V0.733Mn0.267B (Cmcm, orthorhombic), randomly substituted solid solution
functional: DFT (r2SCAN)
average nearest-neighbor distance d(V–B): 2.24 Å
average nearest-neighbor distance d(Mn–B): 2.23 Å